1. Ruddlesden-Popper Ba2PbO4 in I4/mmm: r²SCAN+rVV10 net moment 0.0 μB/atom